We ran r2SCAN+rVV10 on Au(111) on BAs(110) (zinc blende structure) and found that its separation between the metal and substrate slabs is 2.19 Å.
When the Re(0001)–B-type pentoxide-type Nb2O5(110) interface is calculated with r2SCAN+rVV10, the separation between the metal and substrate slabs is 1.25 Å.
We ran r2SCAN+rVV10 on the RuAl(110)–rock salt-type MgO(110) interface and found that its separation between the metal and substrate slabs is 2.21 Å.
When the Ir(111)–ZrO2(−111) (baddeleyite type) interface is calculated with r2SCAN+rVV10, the separation between the metal and substrate slabs is 1.91 Å.
When the Ni(001)–zircon-type YPO4(100) interface is calculated with r2SCAN+rVV10, the separation between the metal and substrate slabs is 1.94 Å.
When Mo(110) on LaScO3(100) (orthorhombic perovskite structure) is calculated with r2SCAN+rVV10, the separation between the metal and substrate slabs is 1.65 Å.
We ran r2SCAN+rVV10 on the V(110)–rutile-type SnO2(110) interface (remark: the interface didn't stay intact) and found that its separation between the metal and substrate slabs is 0.94 Å.
We ran r2SCAN+rVV10 on Cu(001) on HfO2(210) (polar orthorhombic hafnia structure) and found that its separation between the metal and substrate slabs is 1.80 Å.